amorphous Zr67Ni26Al7
functional: DFT-r2SCAN
remark: a learned potential made the glass
mass density: 6.76 g/cm^3